First-principles data

formula	theory	remark	result
Hf<sub>20.8</sub>Ta<sub>6.3</sub>Y<sub>4</sub>Si<sub>2</sub>O<sub>67.1</sub> glass	r2SCAN+rVV10	a learned potential made the glass	mean Z*_Hf 4.99 e; mean Z*_O -2.43 e; mean Z*_Si 3.60 e; mean Z*_Ta 5.69 e; mean Z*_Y 4.06 e
Sn<sub>26.7</sub>Zn<sub>5</sub>In<sub>3.9</sub>O<sub>64.3</sub> glass	r2SCAN+rVV10	a learned potential made the glass	mean Z*_In 3.37 e; mean Z*_O -2.09 e; mean Z*_Sn 4.11 e; mean Z*_Zn 2.25 e